Computed values

When CsPbPSe4 (Pnma) is measured, the density is 5.226 g/cm³ (orthorhombic, calculated from X-ray cell).
Q: What does r2SCAN+rVV10 give for CsPbPSe<sub>4</sub> (space group Pnma) (remark: elastically unstable)?
A: The crystal density is 5.24 g/cc.

Q: What does r²SCAN give for Sc<sub>2</sub>Rh<sub>4</sub>GaAl (space group P4/mmm)?
A: The crystal density is 8.403 g/cc, the average distance from each atom to its closest neighbor is 2.674 angstrom, the unit cell dimension a is 4.372 angstrom, the lattice parameter c is 6.186 angstrom and the mean Ga-site bond distance (CN = 14) is 2.859 angstrom.

Q: What does a learned potential give for amorphous Te<sub>0.591</sub>Se<sub>0.219</sub>Si<sub>0.14</sub>Ge<sub>0.05</sub>?
A: The density (d) is 4.653 g/cc, the total atom concentration is 27.945 atoms/nm³ and the mean coordination number ⟨r⟩ is 2.486.

Task: estimate the r²SCAN result for amorphous Fe77P23 (remark: a learned potential made the glass).
Answer: volumetric mass density 7.06 g/cc

Task: estimate the r²SCAN result for RuSeS (space group P2<sub>1</sub>3).
Answer: crystal density 7.21 g/cc, E<sub>compound</sub> − E<sub>competing</sub> phases 18 meV atom⁻¹ and cohesive energy E<sub>c</sub> 4.51 eV/atom

Q: What does r2SCAN+rVV10 give for HgTeSe<sub>2</sub> (space group C2/m)?
A: The crystal density is 7.37 g/cc, the E<sub>compound</sub> − E<sub>competing</sub> phases is 10 meV atom⁻¹ and the cohesive energy E<sub>c</sub> is 2.29 eV/atom.

Experimentally, BaFe2O4 (Cmc21) has a density of 4.806 g/cm³ (orthorhombic, X-ray density, XRD Rietveld refinement).
Q: What does r2SCAN+U give for BaFe<sub>2</sub>O<sub>4</sub> (space group Cmc2<sub>1</sub>)?
A: The crystal density is 4.77 g/cc and the E<sub>compound</sub> − E<sub>competing</sub> phases is -24 meV atom⁻¹.

Task: estimate the r2SCAN+rVV10 result for amorphous Si<sub>0.58</sub>Zn<sub>0.27</sub>La<sub>0.15</sub>O<sub>1.65</sub> (remark: a learned potential made the glass).
Answer: volumetric mass density 3.77 g/cc